{"formula": "monoclinic ClGeLuO3", "sg": "C2/m", "xc": "r²SCAN", "conduction-band effective mass [m_0]": 0.51}
{"formula": "CuCd2F8", "sg": "C2/m", "xc": "r²SCAN", "conduction-band effective mass [m_0]": 11.00}
{"formula": "rhombohedral F6SbTl3", "sg": "R3", "xc": "HSE", "conduction-band effective mass [m_0]": 0.93}
{"formula": "monoclinic F9HfIn3", "sg": "Cc", "xc": "r²SCAN", "conduction-band effective mass [m_0]": 2.00}
{"formula": "CrVO4-type titanium(III) orthophosphate", "xc": "r2SCAN+U", "conduction-band effective mass [m_0]": 4.70}
{"formula": "triclinic F6GaPd", "sg": "P-1", "xc": "r²SCAN", "conduction-band effective mass [m_0]": 31.00}
{"formula": "trigonal O6Rb4SSe", "sg": "P3m1", "xc": "TASK", "conduction-band effective mass [m_0]": 2.74}
{"formula": "Rb2NdSmS4", "sg": "P2/m", "xc": "r2SCAN+rVV10", "conduction-band effective mass [m_0]": 0.57}
{"formula": "triclinic Hg2S3SeSi", "sg": "P1", "xc": "LMBJ", "conduction-band effective mass [m_0]": 0.29}
{"formula": "orthorhombic O9Ta2Th2", "sg": "C222_1", "xc": "r²SCAN", "conduction-band effective mass [m_0]": 2.50}
{"formula": "monoclinic CaLaMnMoO6", "sg": "Pc", "xc": "r2SCAN+U", "conduction-band effective mass [m_0]": 10.00}
{"formula": "trigonal CdMg7S6Se2", "sg": "P3m1", "xc": "MS0", "conduction-band effective mass [m_0]": 0.34}
{"formula": "orthorhombic AsCa2CdP", "sg": "Cmc2_1", "xc": "r2SCAN+rVV10", "conduction-band effective mass [m_0]": 0.37}
{"formula": "CaSbNO2", "sg": "Ima2", "xc": "GGA-PBEsol", "conduction-band effective mass [m_0]": 0.38}
{"formula": "trigonal Cd2F9PbTl3", "sg": "P-3m1", "xc": "r²SCAN", "conduction-band effective mass [m_0]": 1.10}
{"formula": "rhombohedral Ni5O24P6V", "sg": "R3", "xc": "r2SCAN+U", "conduction-band effective mass [m_0]": 11.00}